Calculated properties

DFT-r2SCAN run on Zr2Co2In (P4/mbm) finished: E_above_hull = 1 meV/atom, E_coh = 4.99 eV atom⁻¹, total density of states (TDOS) at EF = 0.74 per eV per atom, bare Sommerfeld coefficient = 8.70 mJ/(mol K²), ρ = 7.91 g/cm^3
DFT-r2SCAN run on insoluble anhydrite (CaSO4) finished: lattice vibrational entropy at 50 K = 6.6 J/(mol K), lattice vibrational entropy at 100 K = 27.6 J/(mol K), lattice vibrational entropy at 200 K = 70.8 J/(mol K), lattice vibrational entropy at 298 K = 106.2 J/(mol K), lattice vibrational entropy at 600 K = 186.6 J/(mol K), lattice vibrational entropy at 1000 K = 255.6 J/(mol K); vs experiment: standard entropy = 25.5 cal/(mol K) (anhydrite (insoluble), 298 K)
r2SCAN+rVV10 run on thallium uranium titanium sulfide (Tl2U2TiS6) (C2/m) finished: E_above_hull = 75 meV/atom, E_coh = 5.02 eV atom⁻¹, total density of states (TDOS) at EF = 0.34 per eV per atom, bare Sommerfeld coefficient = 8.9 mJ/(mol K²), ρ = 6.44 g/cm^3, SOC-corrected formation energy = -1.349 eV atom⁻¹
r2SCAN+rVV10 run on rhodium tin sulfide (RhSnS3) (P21/m) finished: E_above_hull = 89 meV/atom, E_coh = 4.21 eV atom⁻¹, total density of states (TDOS) at EF = 0.37 per eV per atom, bare Sommerfeld coefficient = 4.35 mJ/(mol K²), ρ = 5.34 g/cm^3, SOC-corrected formation energy = -0.500 eV atom⁻¹
DFT-r2SCAN run on Ru2InSi (P4/mmm) finished: E_above_hull = 62 meV/atom, E_coh = 5.26 eV atom⁻¹, total density of states (TDOS) at EF = 0.53 per eV per atom, bare Sommerfeld coefficient = 5.04 mJ/(mol K²), ρ = 9.97 g/cm^3
r2SCAN+rVV10 run on CmHBr2 (P63/mmc) finished: lattice vibrational entropy at 50 K = 0.59 k_B per atom, lattice vibrational entropy at 100 K = 1.61 k_B per atom, lattice vibrational entropy at 200 K = 2.99 k_B per atom, lattice vibrational entropy at 298 K = 3.90 k_B per atom, lattice vibrational entropy at 600 K = 5.65 k_B per atom, lattice vibrational entropy at 1000 K = 7.08 k_B per atom
DFT-r2SCAN run on Ba3B2N4 (P212121) finished: lattice vibrational entropy at 50 K = 33.3 J/(mol K), lattice vibrational entropy at 100 K = 90.0 J/(mol K), lattice vibrational entropy at 200 K = 179.1 J/(mol K), lattice vibrational entropy at 298 K = 243.0 J/(mol K), lattice vibrational entropy at 600 K = 371.7 J/(mol K), lattice vibrational entropy at 1000 K = 477.0 J/(mol K)
r2SCAN+rVV10 run on cristobalite-like GeSe2 (I-42d) finished: lattice vibrational entropy at 50 K = 18.9 J/(mol K), lattice vibrational entropy at 100 K = 45.6 J/(mol K), lattice vibrational entropy at 200 K = 85.5 J/(mol K), lattice vibrational entropy at 298 K = 112.8 J/(mol K), lattice vibrational entropy at 600 K = 163.2 J/(mol K), lattice vibrational entropy at 1000 K = 201.0 J/(mol K); vs experiment: GeSe2 (phase not stated): standard entropy = 112.5 J/(mol K) (298 K)
DFT-r2SCAN run on Sc3HfIr2 intermetallic (Pmc21) finished: E_above_hull = 51 meV/atom, E_coh = 6.26 eV atom⁻¹, total density of states (TDOS) at EF = 0.94 per eV per atom, bare Sommerfeld coefficient = 13.26 mJ/(mol K²), ρ = 9.75 g/cm^3, SOC-corrected formation energy = -0.812 eV atom⁻¹
DFT-r2SCAN run on Ca2Mg2As2O (I4/mmm) finished: lattice vibrational entropy at 50 K = 10.5 J/(mol K), lattice vibrational entropy at 100 K = 50.4 J/(mol K), lattice vibrational entropy at 200 K = 130.2 J/(mol K), lattice vibrational entropy at 298 K = 189.7 J/(mol K), lattice vibrational entropy at 600 K = 305.2 J/(mol K), lattice vibrational entropy at 1000 K = 392.7 J/(mol K)
PBEsol+DMFT run on Fe3Al2 intermetallic (Fdd2), (100) surface plane, 4.3 Å film (remark: doubtful: the cell's symmetry or starting geometry may have kept it from a lower structure) finished: electronic specific heat coefficient = 57.10 mJ/(mol K²)
DFT-r2SCAN run on 3R-Pr5Ni19 finished: E_above_hull = 0.0 meV/atom, total density of states (TDOS) at EF = 0.70 per eV per atom, bare Sommerfeld coefficient = 39.6 mJ/(mol K²), ρ = 8.74 g/cm^3, total magnetic moment without the 4f contribution = 5.05 μB per formula unit